Computed values

crystal & symmetry & theory & total spin moment [μB per formula unit] \\
\hline
NH4NiPO4·6H2O & Pmn21 & r²SCAN+U+rVV10 & 2.00 \\
Hf2C & R-3m & r²SCAN & 0.00 \\